First-principles data

Formula; Space group; System; Method; Remark; Magnetic moment [μB/atom]
Cu4 O1; C2/c; -; r2SCAN meta-GGA; -; 0.03
Cl1 H2 I3 Np2; P3m1; -; r2SCAN+rVV10; -; 1.00
Mg6ScZr5N12; P2/m; -; r2SCAN meta-GGA; -; 0.00
Al1 Fe2 W1; P4/mmm; -; r2SCAN meta-GGA; -; 0.00
Ag1 Cl8 Co2 K3; P-3m1; -; r2SCAN+U+rVV10; -; 0.00
CsAlSi3P4; P21/m; -; vdW-DF-cx; -; 0.00
YZnON; P3m1; -; r2SCAN meta-GGA; -; 0.00
Co2 In1 La1; Pmma; -; r2SCAN meta-GGA; -; 0.00
O3 Sc4; Cmmm; -; DFT (PBEsol); -; 0.00
Ge1 Sn1 Te2 Zr2; P4/nmm; -; r2SCAN meta-GGA; -; 0.00
B2 O6 Sn1 V1; R-3; uniaxially strained by -1.6% along [0001]; DFT (PBEsol); -; 0.10
Co1 N2 Ru1; I-42d; -; r2SCAN meta-GGA; -; 0.17
Co1 Ir1 Ru1 W1; Pmmm; -; r2SCAN meta-GGA; -; 0.00
Ti2Ni2Cu; P4/mbm; -; r2SCAN meta-GGA; -; 0.00
Ti1 V4 W2; P1; -; r2SCAN meta-GGA; -; 0.00
Fe1 Ga2 Mn1 O12 Rh4; P-6m2; -; r2SCAN+U; -; 0.00
Hf2 Mn1 Ni2; Immm; -; DFT-LDA; -; 0.59
Ba2Ga; Pnma; -; r2SCAN+rVV10; the magnetic order is undecided; 0.15
Cr3 S8 Ta1; R-3m; ferromagnetic alignment; r2SCAN meta-GGA; -; 0.60
Ga1 O6 Pd1 Te1; C2/c; -; r2SCAN meta-GGA; -; 0.11
Cu1 Se1; Cmcm; -; r2SCAN meta-GGA; -; 0.00
C22H19CuN3O5S; P1; -; r2SCAN+rVV10; -; 0.02
KCuPuBr6; C2/c; -; r2SCAN+U+rVV10; -; 0.44
USn3; P4/mmm; +4.5% biaxial strain in the (110) plane; HSE06 hybrid DFT; -; 0.00